DFT results

- cubic Laves phase EuPt2: DFT (r2SCAN) ratio of absorption cross-section to particle volume for a small sphere suspended in water at wavelengths of 400 to 700 nm 16 μm²/μm³, ratio of absorption cross-section to particle volume for a small sphere suspended in water at wavelengths of 700 to 1350 nm 5.4 μm²/μm³
- LiVMoF6 (P-31c): hybrid DFT (HSE06) calculated electronic band gap 3.16 eV
- TiPtNi2 (P4/mmm): DFT-PBEsol (remark: without LO-TO splitting) maximum zone-center phonon frequency (no LO-TO splitting) 245 cm^-1
- YIn3 on AlGaN2(000-1): r2SCAN with HSE06 band edges (remark: this method failed its lab check) n-type barrier height 0.80 eV, p-type barrier height 3.38 eV
- RuSi (110)/ScAlN2 (110) [wurtzite (10-10)], coincidence cell 2: r2SCAN+rVV10 with HSE06 band edges band offset VBM(RuSi) − VBM(ScAlN2) 2.21 eV, band offset CBM(RuSi) − CBM(ScAlN2) -1.31 eV
- ScTaO4 (P21/c), T/K = 300: DFT (r2SCAN) third- to second-order force ratio F_3/F_2 in percent at classical thermal displacements 14, percent 4-phonon contribution to τ⁻¹ of heat-carrying phonons 9, coherence contribution to lattice thermal conductivity in percent 5
- C12H4N2S2 (P-1): r2SCAN+rVV10 average atomic basin volume of carbon from Bader analysis 10.2 Å³, average atomic basin volume of hydrogen from Bader analysis 6.5 Å³, average atomic basin volume of nitrogen from Bader analysis 22.3 Å³, average atomic basin volume of sulfur from Bader analysis 22.7 Å³
- amorphous Si23B58N19 (at.%, ρ = 2.611 g/cm³): r2SCAN+rVV10 (remark: a learned potential made the glass) elastic modulus 253.716 GPa, CN_avg 4.560, average nearest-neighbor bond length 1.823 Å, E_form -0.114 eV atom⁻¹, hydrostatic stress (compression positive) -0.336 GPa